First-principles data

Formula & Space group & Case & Functional & Result \\
\hline
Sc$_{2}$NiGeSi & C2/m & (001)-oriented surface, top layer Sc, then Ge & r²SCAN & work function 3.58 eV \\
Ba$_{2}$TlPCl$_{2}$ & P$\bar{6}$m2 & - & rev-vdW-DF2 & lowest optical phonon at the zone centre (negative if imaginary) 23.88 cm⁻¹ \\